Computed values

Calculations on Al5NAs2Sb2 (Cm) (at 1 GPa) with r2SCAN yield a longest Sb bond length in the first coordination shell of 2.647 Å and a relative volume change of -1.669 %.